Calculated properties

compound & symmetry & theory & remark & result \\
\hline
LaCrF7 & P2_1/c & r2SCAN+U & - & C11 87.3 GPa; C12 25.7 GPa; C13 37.9 GPa; C22 45.1 GPa; C23 27.9 GPa; C33 70.2 GPa \\
HfFe2Al10 & Cmcm & r²SCAN & - & C44 80.4 GPa; C55 81.1 GPa; C66 62.0 GPa \\
C10H6BrN3S & P-1 & r2SCAN+rVV10 & - & C45 -0.8 GPa; C46 1.3 GPa; C56 -2.6 GPa \\
PrYbSe3 & Cmcm & r2SCAN+rVV10 & - & C44 23.6 GPa; C55 28.2 GPa; C66 30.7 GPa \\
cubic antiperovskite La3AlN & - & r2SCAN+rVV10 & - & C11 141 GPa; C12 35.6 GPa; C44 42.7 GPa \\
Zn2(SO3)(SO4) & P-1 & r²SCAN & - & C24 0.8 GPa; C25 0.2 GPa; C26 -14.2 GPa; C34 12.1 GPa; C35 20.6 GPa; C36 -6.8 GPa \\
MnVF5 & C2/c & r2SCAN+U & - & C11 195 GPa; C12 24.4 GPa; C13 67.6 GPa; C22 165 GPa; C23 57.8 GPa; C33 129 GPa \\
Mg3Ga6Al & Immm & r²SCAN & - & C11 66.5 GPa; C12 40.2 GPa; C13 44.8 GPa; C22 88.7 GPa; C23 52.5 GPa; C33 102 GPa \\
FePd2Au3 & P-1 & r²SCAN & - & C44 56.1 GPa; C55 37.6 GPa; C66 33.3 GPa; C14 -8.1 GPa; C15 7.8 GPa; C16 9.4 GPa \\
TiAsTe4 & C2/m & r2SCAN+rVV10 & - & C44 31.2 GPa; C55 21.4 GPa; C66 9.4 GPa; C15 -11.1 GPa; C25 4.6 GPa; C35 -18.4 GPa \\
Sc4Ni3Rh & Pmmm & r²SCAN & - & C44 42.9 GPa; C55 51.9 GPa; C66 51.9 GPa \\
Ti9In3O2 & C2 & r²SCAN & elastically unstable & C11 205 GPa; C12 85.1 GPa; C13 93.7 GPa; C22 247 GPa; C23 57.6 GPa; C33 234 GPa \\